Computed values

formula & symmetry & method & remark & total spin moment [μB per formula unit] \\
\hline
Ni3 Se8 & #148 & r2SCAN meta-GGA & the magnetic order is undecided & 0.97 \\
Fe1 Ga8 Sc2 & #123 & r2SCAN meta-GGA & - & 0.00 \\
O6 Ta2 Zr1 & #14 & HSE06 hybrid DFT & - & 0.00 \\
Bi6 Ca5 Tl2 & #55 & r²SCAN+rVV10 & - & 0.00 \\
Cs1 F4 K1 Mn1 & #107 & r²SCAN+U & - & 0.00 \\
Fe1 O4 Rb1 Ti1 & #44 & PBE+U & - & 0.00 \\
alpha-bismuth tetratitanate & - & r2SCAN meta-GGA & - & 0.00 \\
In1 O2 Sb1 & #194 & r2SCAN meta-GGA & - & 0.00 \\
UCu2P2O10 & C2/m & PBEsol+U & - & 0.00 \\
CsPCl6 & R-3m & r2SCAN meta-GGA & - & 0.00 \\
TaI3F6 & P1 & r²SCAN+D4 & - & 0.00 \\
γ-CoV2O6 & P-1 & r²SCAN+U & - & 3.00 \\
Cd7 Eu1 Se8 Te8 Zn8 & #160 & r²SCAN+rVV10 & the magnetic order is undecided & 0.00 \\
Ra2Fe2OS2F2 & I4/mmm & r2SCAN meta-GGA & - & 0.00 \\
CsAuF4 & I4/mcm & r2SCAN meta-GGA & - & 0.00 \\
Cu2 K4 Sb3 Te8 & #166 & r2SCAN meta-GGA & - & 0.00 \\
Ag12 Cd12 Ga11 Gd1 Te36 & #8 & r²SCAN+rVV10 & the magnetic order is undecided & 7.00 \\
Al1 Fe1 Mn2 & #123 & HISS & doubtful: it relaxed to a cell whose proportions differ from the given one's by over 8%; another spin order may be lower & 11.02 \\
Br4 Li1 Ti1 & #10 & r²SCAN+U+rVV10 & - & 0.00 \\
Ca1 K2 Te4 Zr1 & #10 & r²SCAN+rVV10 & - & 0.00 \\
F6 N1 O2 Pt1 & #65 & r²SCAN+D3(BJ) & - & 1.0 \\
cubic antiperovskite Ni$_{3}$ZnN & - & r2SCAN meta-GGA & - & 0.00 \\
D019 MoCo$_{3}$ & #194 & DFT (PBEsol) & other calculations of this phase find no net moment & 0.87 \\
La2 Ru1 & #62 & r2SCAN meta-GGA & - & 0.00 \\